First-principles data

When P on Se's site in CuAuSe4 in P21/m (site 2e at 0.57 0.25 0.63) is calculated with r2SCAN with HSE06 band edges, the donor level (+1/0) above Ev is 0.10 eV, the donor level (+1/0) below Ec is 0.38 eV, the acceptor level (0/-1) above Ev is 0.14 eV and the acceptor level (0/-1) below Ec is 0.35 eV.

When TlW₂MoO₈ in P3̄m1, No. 164 is calculated with r2SCAN+U, the electron effective mass in the ab plane is 1.3 m₀ and the electron effective mass me* along the c direction is 11 m₀.

We ran r²SCAN on MgCdBe₂S₄ in Pc, No. 7 and found that its signed distance to the hull of all other phases (positive above) is 44 meV per atom.

When Fe₄Co₃ in R3̄m, No. 166 is calculated with r2SCAN with spin–orbit coupling, the MAE density is -0.24 MJ/m³ and the spin magnetization is 2.44 T.

When cubic V (110) on tetragonal CaMoO₄ (001) is calculated with r2SCAN+rVV10, the minimum distance across the interface d_min is 1.94 Å and the interface dipole potential is 1.03 eV.

When tetragonal AlInAs₂ (001) [zincblende (100)] on cubic CuBr (100), coincidence cell 2 is calculated with r2SCAN+rVV10, the closest atomic contact across the interface is 2.28 Å.

When Zn₅S₃F₄ in C222₁, No. 20 is calculated with HSE06, the calculated energy gap is 3.21 eV.

We ran r²SCAN on CoPtIn in Cmcm, No. 63 and found that its magnetization M is 0.73 Bohr magnetons per atom.

When Ba₂Pt₆SiB in R3̄m, No. 166 is calculated with r²SCAN, the 5d-projected local density of states at the Fermi level per eV per barium atom is 0.22, the 5d-projected local density of states at the Fermi level per eV per platinum atom is 0.26, the 3p-projected local density of states at the Fermi level per eV per silicon atom is 0.18 and the 2p-projected local density of states at the Fermi level per eV per boron atom is 0.38.

We ran r²SCAN on EuSn₃ in Pm3̄m, No. 221 and found that its average QTAIM charge of Eu is 1.21 e and its average QTAIM charge of Sn is -0.40 e.

We ran r²SCAN on NbMo₂Si₆ in C222, No. 21 (remark: metallic, and in good metals electrons carry most of the heat) and found that its electronic thermal conductivity from the Wiedemann–Franz law at 300 K is 17 W/(m·K), its bulk-to-shear modulus ratio is 1.26, its longitudinal wave velocity is 8.36 km/s, its shear-wave speed cs is 5.19 km/s, its average sound speed v_avg is 5.72 km/s, its ΘD is 711 K and its amorphous limit of the lattice thermal conductivity is 1.8 W/(m·K).

We ran HSE06 on ZnC₆H₂O₄N₂·2H₂O in P1̄, No. 2 and found that its calculated minimum direct band gap is 3.80 eV and its calculated Eg^SOC is 3.61 eV.

We ran r2SCAN+rVV10 on the KPrS₂(0001) surface in R3̄m, No. 166 (outermost layer a half-occupied layer of K, subsurface S) and found that its outward relaxation of surface K atoms relative to the slab center is -0.32 Å.

When a K_Ba center in rhombohedral BaTiO₃ in R3m, No. 160 is calculated with DD-RSH-CAM, the free-to-bound emission linewidth at 300 K (electron capture in charge state 0) is 0.71 eV.

When gallium-vacancy-assisted migration of gallium-site zirconium in zinc-blende GaAs (charge state -2) is calculated with RPA+ on HSE06's orbitals (remark: this method missed its lab check), the energy barrier for migration in three dimensions is 2.13 eV.

When CdAlIO₆ in P3̄1c, No. 163 (at T = 300 K) is calculated with r²SCAN, the κph ∥ a is 9.7 W/(m·K), the b-direction phonon thermal conductivity kph is 9.7 W/(m·K) and the c-axis lattice thermal conductivity is 5.3 W/(m·K).

When GdRhIn in P-62m is calculated with r²SCAN, the interband part of Im ε(ω) at a photon energy of 3 eV is 14 and the interband part of Im ε(ω) at a photon energy of 5 eV is 6.8.

When Tl₂LiYI₆ in Fm3̄m, No. 225 is calculated with N12, the calculated energy gap is 2.46 eV.

We ran Stillinger-Weber (force field) on Cd₂Zn₃Se₃Te₂ in R3m, No. 160 (+0.5% (112̄0) biaxial strain) and found that its frequency of the lowest Γ-point optical mode (negative values denote imaginary frequencies) is 34.37 1/cm.

When YMg₃Ga₂ in Immm, No. 71 is calculated with r²SCAN, the D(EF) is 0.38 per eV per atom.

When CaMg₁₄FeO₁₆ in P4/mmm, No. 123 is calculated with r²SCAN, the magnetic transition temperature from mean-field theory (MFT) is 200 K, the Weiss temperature θW is -191 K, the energy width of the spin-wave spectrum is 27 meV and the fastest spin-wave speed is 17 km/s.

When periclase (MgO) is calculated with r²SCAN, the slope of Eg(T) at T = 300 K is -0.81 meV/K, the zero-point renormalisation (ZPR) of Eg is -686 meV, the ΔEg at 300 K relative to the static-lattice gap is -794 meV, the ΔEg (0 K → 300 K) is -108 meV and the orientationally averaged clamped-ion permittivity is 3.00. When it is measured, the electronic permittivity is 3 (square of refractive index).

We ran r2SCAN+D3(BJ) on B₂S₃ in Cmc2₁, No. 36 and found that its frequency of the lowest Γ-point optical mode (negative values denote imaginary frequencies) is 163.9 1/cm, its ⟨ε∞⟩ is 6.781 and its long-wavelength refractive index n∞ averaged over polarisation directions is 2.604.

When Rb₂TcBr₅F in I4mm, No. 107 is calculated with HSE06, the calculated minimum direct band gap is 2.94 eV.